ZrTc4Ge3 [Im-3m] was studied in r2SCAN meta-GGA, where its magnetic moment per formula unit equals 0.00 μB.
4H-SiC [P63mc] was studied in HSE06 hybrid DFT, where its magnetic moment per formula unit equals 0.00 μB.
Within r2SCAN meta-GGA, NaSmTiO4 [P4/nmm] (remark: 4f moments left out) is found to have a magnetic moment per formula unit of 0.00 μB.
ZrNi2Al5 [I4/mmm] was studied in r2SCAN meta-GGA, where its magnetic moment per formula unit equals 0.00 μB.
Within WC, VFeCo6 [P-6m2] (remark: doubtful; another spin order may be lower) is found to have a magnetic moment per formula unit of 7.96 μB.
K2WP2 [Ibam] was studied in r²SCAN+rVV10, where its magnetic moment per formula unit equals 0.00 μB.
RbAuTe [Pmma] was studied in r2SCAN meta-GGA, where its magnetic moment per formula unit equals 0.00 μB.
FeRu2Al3 [P4/mmm] was studied in r2SCAN meta-GGA, where its magnetic moment per formula unit equals 0.00 μB.
Be3SiB2 [P-4m2] was studied in r2SCAN meta-GGA, where its magnetic moment per formula unit equals 0.00 μB.
Within r2SCAN meta-GGA, MnNi2CdSn [P3m1] (remark: the magnetic order is undecided) is found to have a magnetic moment per formula unit of 0.00 μB.
SrNi2Sb2 [I4/mmm] was studied in r2SCAN meta-GGA, where its magnetic moment per formula unit equals 0.00 μB.
Ca5Pd2Si [I4/mcm] was studied in r2SCAN meta-GGA, where its magnetic moment per formula unit equals 0.55 μB.
Within r²SCAN+rVV10, NaLi2VO4 [I-42m] is found to have a magnetic moment per formula unit of 0.00 μB.
CoFePt2Ni4 [Pmmm] was studied in DFT (PBEsol) (remark: another spin order may be lower), where its magnetic moment per formula unit equals 8.24 μB.
Within r²SCAN+rVV10, IrCo5Al2 [Amm2] (remark: another spin order may be lower) is found to have a magnetic moment per formula unit of 8.43 μB.
Within r2SCAN meta-GGA, Fe2GaB2 [Cmmm] is found to have a magnetic moment per formula unit of 3.03 μB.